Computed values

We ran r2SCAN with spin–orbit coupling on tetragonal BaCoPdSb₂ (space group P4/nmm) and found that its MAE/V is 0.26 MJ/m³ and its MAE is 0.20 meV per magnetic atom.
When InGa2Te3 (space group C2/m) is calculated with r2SCAN+rVV10, the elastic modulus c11 is 28.0 GPa, the elastic modulus c12 is 17.8 GPa, the elastic modulus c13 is 10.8 GPa, the elastic modulus c22 is 71.2 GPa, the elastic modulus c23 is 8.7 GPa and the elastic modulus c33 is 58.7 GPa.
When orthorhombic B₂O₃ (space group Imm2) is calculated with DD-RSH-CAM, the calculated E_g^dir − E_g (DD-RSH-CAM) is 0.00 eV.
We ran r2SCAN+rVV10 on glassy S₀.₆₈Sb₀.₃₂ (remark: a learned potential made the glass) and found that its ⟨Z*⟩ of S is -1.61 e and its ⟨Z*⟩ of Sb is 3.42 e.